{"compound": "Zr-Fe-Pd-Bi compound Zr2FePdBi2", "space_group": "I-42d", "method": "r2SCAN", "mean on site force constant (Zr) [N/m]": 152, "mean on site force constant (Fe) [N/m]": 150, "mean on site force constant (Pd) [N/m]": 149, "mean on site force constant (Bi) [N/m]": 169}
{"compound": "BaLa2(TeO6)(O2)", "space_group": "P-1", "method": "r2SCAN", "mean on site force constant (Ba) [N/m]": 88, "mean on site force constant (La) [N/m]": 211, "mean on site force constant (Te) [N/m]": 735, "mean on site force constant (O) [N/m]": 186}
{"compound": "Ac2O3", "space_group": "P-3m1", "method": "r2SCAN", "mean on site force constant (Ac) [N/m]": 195, "mean on site force constant (O) [N/m]": 105}
{"compound": "ZnC4N2S4O8F12", "space_group": "P21/c", "method": "r2SCAN+rVV10", "mean on site force constant (Zn) [N/m]": 141, "mean on site force constant (C) [N/m]": 772, "mean on site force constant (N) [N/m]": 460, "mean on site force constant (S) [N/m]": 1139, "mean on site force constant (O) [N/m]": 387, "mean on site force constant (F) [N/m]": 289}
{"compound": "Ba2ZnS3", "space_group": "Pnma", "method": "r2SCAN+rVV10", "mean on site force constant (Ba) [N/m]": 81, "mean on site force constant (Zn) [N/m]": 91, "mean on site force constant (S) [N/m]": 90}
{"compound": "Cu2CdSiS4", "space_group": "I-42m", "method": "r2SCAN", "mean on site force constant (Cu) [N/m]": 59, "mean on site force constant (Cd) [N/m]": 92, "mean on site force constant (Si) [N/m]": 279, "mean on site force constant (S) [N/m]": 167}
{"compound": "magnesium zinc nickel oxide (Mg14ZnNiO16)", "space_group": "P4/mmm", "method": "r2SCAN+U", "mean on site force constant (Mg) [N/m]": 190, "mean on site force constant (Zn) [N/m]": 156, "mean on site force constant (Ni) [N/m]": 207, "mean on site force constant (O) [N/m]": 197}
{"compound": "A-type La2O3", "method": "r2SCAN", "mean on site force constant (La) [N/m]": 202, "mean on site force constant (O) [N/m]": 116}